DFT results

bismuth tetratitanate (100)/gallium phosphide (100) | r2SCAN+rVV10 | work of separation (WoS): 0.407 J/m2 | shortest nearest-neighbor distance across the interface: 1.92 Å | dipole potential step across the interface: -0.953 eV
InCaSe2 in P4/mmm | GGA-PBEsol (remark: without LO-TO splitting) | highest-frequency Γ mode without LO–TO splitting: 197 cm⁻¹
Al6ZnNi5 in Cmmm | r2SCAN meta-GGA | real part of the dielectric constant at a wavelength of 633 nm: 5.7 | imaginary part of the relative permittivity at 633 nm: 17
NaGeAs3 in P21/m | r2SCAN+rVV10 shifted to the HSE06 gap | calculated onset energy in excess of the band gap Eg: 0.14 eV | E_onset (direct absorption, α = 10/μm): 1.86 eV | α_direct at λ = 589 nm: 15 per μm | maximum theoretical PV efficiency for a 0.5-micrometer-thick absorber (direct absorption only): 24.0 %